Computed values

formula & space group & method & photon energy at which the interband ε_2 reaches 1 for the best-conducting or the mean polarization [eV] & lowest plasmon energy for the electric field along the most conductive direction or averaged over directions [eV] \\
\hline
K4B3N3 & P321, #150 & r²SCAN, for the best-conducting or the mean polarisation & 5.38 & 2.88 \\
K2Hf3Se6 & C2/m, #12 & r²SCAN+rVV10, for the best-conducting or the mean polarisation & 2.18 & 1.46 \\